crystal; space group; system; theory; isomeric shift of Eu referred to EuF3 [mm/s]
tetragonal Eu4Na5Si4O16F; #82; Eu-151 Mossbauer data; r2SCAN meta-GGA; 1.4